We ran OFR2 on HfPdNiGa (F-43m) and found that its volume of the conventional unit cell is 235.8 Å³, its number of atoms in the cell is 16 and its volume per atom is 14.74 Å³.
When CoZn3 (#139) is calculated with r2SCAN, the volume of the conventional unit cell is 101.7 Å³, the number of formula units Z is 2 and the volume per atom is 12.71 Å³.
When La2RuPtSi6 (#38) is calculated with r2SCAN, the volume of the conventional unit cell is 364.7 Å³ and the number of atoms in the cell is 20.
We ran PET-OMat-S (machine-learned potential) on Nb4Cr4Sn (#44) and found that its volume of the conventional unit cell (Z = 2) is 283.2 Å³ and its volume per atom is 15.73 Å³.
We ran SevenNet-l3i5 (machine-learned potential) on K2CsOI (#123) and found that its volume of the conventional unit cell (5 atoms) is 176.2 Å³.
When scandium orthotantalate (ScTaO4) (#115) is calculated with r2SCAN, the volume of the conventional unit cell (6 atoms) is 63.45 Å³.
We ran PBEsol on TaNbInC (#164) and found that its volume of the conventional unit cell is 123.1 Å³ and its number of formula units Z is 2.
We ran PBEsol+D3(BJ) on Cd2TeS (P-4m2) and found that its volume of the conventional unit cell (4 atoms) is 114.6 Å³.
When Li4Pb (#87) is calculated with r²SCAN+rVV10, the volume of the conventional unit cell (10 atoms) is 186.6 Å³.
When Ni7Cu2 (#189) is calculated with PBEsol, the volume of the conventional unit cell (9 atoms) is 95.91 Å³.
We ran r2SCAN on LaPdCuGa2 (P4/nmm) and found that its volume of the conventional unit cell (Z = 2) is 190.7 Å³ and its volume per atom is 19.07 Å³.
We ran r2SCAN on LaCoAl3 (#62) and found that its volume of the conventional unit cell is 371.2 Å³ and its number of formula units Z is 4.
When rock-salt NaBr (Fm-3m) is calculated with r2SCAN, the volume of the conventional unit cell is 208.6 Å³, the number of atoms in the cell is 8 and the volume per atom is 26.08 Å³.
When potassium iododichloride (KICl2) (#15) is calculated with HSE06, the volume of the conventional unit cell is 639.6 Å³ and the number of formula units Z is 4.
We ran PBE on Li2HfF6 (P-31m) and found that its volume of the conventional unit cell (Z = 1) is 103.7 Å³ and its volume per atom is 11.52 Å³.
When AgAuInGaTe3Se (#1) is calculated with r2SCAN, the volume of the conventional unit cell is 246.5 Å³, the number of formula units Z is 1 and the volume per atom is 30.81 Å³.
We ran r2SCAN on K2SrCoH5 (#107) and found that its volume of the conventional unit cell (Z = 2) is 268.6 Å³.
We ran r2SCAN on Mo3GaC (#221) and found that its volume of the conventional unit cell (5 atoms) is 70.15 Å³ and its volume per atom is 14.03 Å³.
We ran PBE on cubic titanium(IV) oxide (#225) and found that its volume of the conventional unit cell is 113.0 Å³ and its number of formula units Z is 4.
We ran r2SCAN on Ra2CaPaO6 (#12) and found that its volume of the conventional unit cell (Z = 2) is 347.4 Å³.
When Ag2NiPtO4 (#7) is calculated with PBE+U, the volume of the conventional unit cell is 217.3 Å³ and the number of formula units Z is 2.
We ran HSE06 on BaAuSn3 (#107) and found that its volume of the conventional unit cell is 285.0 Å³ and its number of atoms in the cell is 10.
We ran MACE-MPA-0 (machine-learned potential) on ZrCoGe (P4/nmm) and found that its volume of the conventional unit cell (6 atoms) is 95.14 Å³.
We ran r2SCAN on Hf3Ti2Rh3 (Immm) and found that its volume of the conventional unit cell (Z = 2) is 274.6 Å³ and its volume per atom is 17.16 Å³.